Computed values

P4/mmm NbIr(110) on Cmcm BaPdS2(110) by r2SCAN+rVV10 with HSE06 band edges (remark: this method failed a lab check: a barrier's change between two metals on one substrate) => n-type Schottky barrier height -0.09 eV, p-type Schottky barrier height 1.30 eV
Ca$_{2}$BaSe$_{3}$ (P$\bar{3}$m1, #164) by r2SCAN+rVV10 => electron density-of-states effective mass 1.0 mₑ, effective DOS N$_{c}$ (T = 300 K) 2.7e+19 per cm³, energy separation between the two lowest conduction bands 1.59 eV, effective mass of holes 0.72 mₑ, density-of-states mass m$_{d}$* for holes 0.70 mₑ, valence-band effective DOS at 300 K 1.5e+19 per cm³
Fe2Ni8As (C2/m) by r2SCAN => ΔH$_{f}$ -0.08 eV atom⁻¹
ZnAuSc (P$\bar{6}$2m, #189) by r2SCAN => principal component of the electric field gradient at the scandium site 1.36 ×10²¹ V/m², quadrupole asymmetry parameter for scandium 0.83, magnitude of the Sc quadrupole coupling constant 7.21 MHz, frequency of the uppermost Sc NQR line 1.43 MHz, quadrupole asymmetry parameter for zinc 1